Simulation summary

W2CoB2 (space group Immm) by r²SCAN -> imaginary part of the interband dielectric function at 0.5 eV 46, imaginary part of the interband dielectric function at 0.75 eV 45, imaginary part of the interband dielectric function at 1 eV 37, imaginary part of the interband dielectric function at 1.25 eV 31, imaginary part of the interband dielectric function at 1.5 eV 25, imaginary part of the interband dielectric function at 2 eV 25
MgNi2AsO6 (space group P1), at 600 K by r2SCAN+U -> wavenumber below which vibrational modes carry 50% of the heat current 96 cm^-1, wavenumber below which vibrational modes carry 90% of the heat current 197 cm^-1
V2O5 (space group Pnma), Si_V defect, site 4c at 0.07 0.25 0.11 by r2SCAN+rVV10 with HSE06 band edges (remark: further charges may be stable) -> transition level (+2/0) above Ev 1.58 eV, transition level (+2/0) below Ec 1.98 eV, acceptor ionization energy (0/-1) 1.88 eV, acceptor level (0/-1) below Ec 1.68 eV
Sr5Au6 (space group Cmmm) by r²SCAN -> width of the photon-energy range with hyperbolic dispersion 0.00 eV, mean imaginary part of the interband dielectric function from 800 to 2500 nm 22
Pt3Pd gate electrode on amorphous ZrO2 by r²SCAN (remark: a learned potential made the glass) -> separated-electrode WF 5.15 eV, work of separation W_sep without relaxation 1.33 J m⁻²
K3ReH8 (space group I-42m) by HSE06 -> calculated VBM–CBM gap 3.6 eV
C10H4O4Pb (space group P-1) by r2SCAN with spin–orbit coupling -> spin-splitting energy ΔE (VB) 0.00 meV, valence-band spin-splitting coefficient α 0.00 eV Å, conduction-band spin splitting 0.00 meV, SOC-induced spin-splitting parameter α (conduction band) 0.00 eV Å
amorphous Al38Zr35Si27 oxide by r²SCAN (remark: a learned potential made the glass) -> static relative permittivity εr 11.069
GaAl2Te3 (space group C2/m) by r2SCAN+D3(BJ) -> harmonic average of the effective mass of holes over crystal directions 0.488 mₑ
MgZn3Se3Te (space group Amm2), +3% biaxial strain in the (001) plane by PBEsol -> wavenumber of the lowest-lying optical phonon at the Brillouin zone centre (negative if imaginary) 47.36 cm^-1
CdAsP (space group I2_12_12_1) by r²SCAN -> theoretical density 5.07 g/cm3, energy relative to competing phases 30 meV per atom, E_coh 2.59 eV atom⁻¹
Pb4TiO6 (space group Cc) by r²SCAN (remark: signs depend on the cell's orientation) -> nonlinear optical coefficient d33 -8.91 pm/V, nonlinear optical coefficient d11 6.95 pm/V, nonlinear optical coefficient d13 -6.87 pm/V, nonlinear optical coefficient d12 -2.55 pm/V, nonlinear optical coefficient d31 -2.21 pm/V, nonlinear optical coefficient d32 1.96 pm/V
DyMgAg (space group P-62m) by r²SCAN -> free-carrier plasma frequency 3.76 eV, root-mean-square Fermi velocity 4.17 ×10⁵ m/s, ρ0λ product 15.9 ×10⁻¹⁶ Ω m², minimum plasma frequency 3.05 eV, maximum Drude plasma frequency 4.87 eV, ρλ along the most favorable axis 9.09 ×10⁻¹⁶ Ω m²
Ca2Ir2Al3 (space group C2/m) by r²SCAN -> imaginary part of the interband dielectric function at 3 eV 9.8, imaginary part of the interband dielectric function at 5 eV 5.6
brownmillerite Sr2In2O5 (space group Ima2) by HSE06 -> magnetic moment 0.0 Bohr magnetons per atom
SrPd4SbAs2 (space group P4/mmm) by r²SCAN -> Pd 4d orbital occupancy per atom 9.4, centre of gravity of the occupied Pd 4d states with respect to the Fermi energy -3.23 eV, Sb 5s orbital occupancy per atom 1.6, centre of gravity of the occupied Sb 5s states with respect to the Fermi energy -10.22 eV, Sb 5p orbital occupancy per atom 3.3, centre of gravity of the occupied Sb 5p states with respect to the Fermi energy -4.25 eV